First-principles data

cubic SnNb4Se8(001) surface in F-43m, #216, 5.3 Å slab
functional: r2SCAN
avg. NN distance rNN: 2.566 Å
vertical distance between the film's topmost and bottommost nuclei: 3.481 Å
closest atom–atom distance: 2.561 Å

MgMn6Se5Te2 in R3m, on the lattice of MgZn6Se5Te2
functional: r2SCAN
avg. NN distance rNN: 2.516 Å
mean Mn-site bond distance (CN = 4): 2.523 Å

ZnAgPdBa, (11-20) film, ca. 9 Å thick, outermost silver exchanged for gold
functional: PBEsol
avg. NN distance rNN: 2.719 Å
distance between the outermost atomic planes: 7.122 Å
distance from a substituent to the closest unsubstituted atom of the slab: 2.613 Å

tetragonal Al3W4 in I4/mmm, #139, with the lattice vectors of V4Al3
functional: r2SCAN
avg. NN distance rNN: 2.630 Å
mean W-site bond distance (CN = 9): 2.668 Å